ScInGe2O7 (space group C2)
functional: r2SCAN meta-GGA
conventional cell volume: 281.5 Å³
number of atoms in the cell: 22